{"formula": "cobalt platinum sulfide Co5PtS8", "sg": "F-43m", "xc": "r2SCAN", "one-dimensional r.m.s. amplitude of vibration of cobalt atoms at 298 K [angstrom]": 0.073, "one-dimensional r.m.s. amplitude of vibration of platinum atoms at 298 K [angstrom]": 0.077, "one-dimensional r.m.s. amplitude of vibration of sulfur atoms at 298 K [angstrom]": 0.076}